With r2SCAN, we obtain for Ag2GaBSe4 [I-4] a unit cell volume (16 atoms) of 351.5 Å³. With PBEsol, we obtain for SrNiSi [P4/nmm] a cell volume (6 atoms) of 135.0 Å³. Calculations on GaAlP2 [P21/m] with PET-OMAD-S (machine-learned potential) yield a conventional cell volume of 163.9 Å³ and a number of formula units Z of 2. With HSEsol, we obtain for Tl3InCl6 [P-3] a volume of the conventional unit cell of 355.8 Å³, a number of atoms in the cell of 10 and a volume per atom of 35.58 Å³. Calculations on SnNbO3F [Pna21] with HSE06 yield a volume of the unit cell (24 atoms) of 421.9 Å³. Calculations on gallium(III) antimonide-I with r2SCAN yield a volume of the unit cell (8 atoms) of 230.7 Å³ and a volume per atom of 28.83 Å³. With r2SCAN, we obtain for MnFeP [Pm] a unit cell volume of 107.1 Å³, a number of atoms in the cell of 9 and a volume per atom of 11.90 Å³. With r²SCAN+rVV10, we obtain for RbInS2 [I-42d] a unit cell volume of 470.7 Å³ and a number of atoms in the cell of 16. Calculations on ScHf3Ni2 [Fd-3m] with r2SCAN yield a cell volume V of 1763 Å³ and a number of formula units Z of 16. Calculations on SrRuH8 [I41/acd] with r2SCAN yield a unit cell volume of 740.0 Å³ and a number of formula units Z of 8. With PET-OMAD-S (machine-learned potential), we obtain for Na3LaCl6 [R-3] a cell volume (hexagonal axes) of 849.9 Å³ and a number of atoms in the cell of 30. With revPBE, we obtain for ErAu [Pm-3m] a unit cell volume of 46.44 Å³ and a number of atoms in the cell of 2. With PET-OMat-S (machine-learned potential), we obtain for LaCoSb2 [P4/nmm] a unit-cell volume (Z = 2) of 195.8 Å³ and a volume per atom of 24.48 Å³. Calculations on LaPtSb [P63/mmc] with PBEsol yield a unit cell volume of 147.7 Å³ and a number of formula units Z of 2. Calculations on Sn2Sc2Te5 [P-3m1] with r²SCAN+rVV10 yield a conventional cell volume of 280.9 Å³ and a number of formula units Z of 1. Calculations on PdPt [C2/m] with r²SCAN+D3(BJ) yield a unit-cell volume (8 atoms) of 118.6 Å³ and a volume per atom of 14.83 Å³. With PBEsol, we obtain for PtPd3Si3Ge [Cc] a unit-cell volume of 479.8 Å³, a number of formula units Z of 4 and a volume per atom of 15.00 Å³. With r²SCAN+rVV10+SOC, we obtain for C4H6N2S2Sn [Pmmn] a cell volume (Z = 2) of 404.0 Å³ and a volume per atom of 13.47 Å³. Calculations on NbV2 [Fd-3m] with r2SCAN yield a volume of the conventional unit cell (Z = 8) of 361.9 Å³. With PBEsol, we obtain for Li4Fe4PAs3 [Amm2] a cell volume of 331.0 Å³, a number of formula units Z of 2 and a volume per atom of 13.79 Å³. With r2SCAN, we obtain for Sc8Ti10N21 [C2/m] a cell volume of 861.9 Å³, a number of formula units Z of 2 and a volume per atom of 11.05 Å³. With HSE06, we obtain for AuAgO2 [Pmna] a unit cell volume of 118.8 Å³, a number of atoms in the cell of 8 and a volume per atom of 14.85 Å³. Calculations on Zr4GeSi [I422] with PET-MAD-S 1.6 (machine-learned potential) yield a cell volume of 238.6 Å³, a number of formula units Z of 2 and a volume per atom of 19.88 Å³. With r2SCAN, we obtain for Li4Rh2TlIn [P-4m2] a unit-cell volume (8 atoms) of 125.0 Å³ and a volume per atom of 15.62 Å³.